Computed values

Formula  Symmetry  Functional  Result
orthorhombic ILi  Pnma  DFT-PBE  cell volume V (8 atoms) 279.6 Å³; volume per atom 34.95 Å³
rhombohedral CCs<sub>4</sub>PbTe  R3m  WC  cell volume (hexagonal axes, 21 atoms) 1080 Å³